Calculated properties

zincblende BeTe, +1.6% biaxial strain in the (111) plane | DFT (PBEsol) | harmonic mean of the directional hole effective masses 0.286 m_0 | strain energy E_s 4.857 meV per atom | mean biaxial stress (tension positive) 2.150 GPa
BNbO4 (I-4) | HSEsol (remark: doubtful) | harmonic mean of the directional hole effective masses 1.997 m_0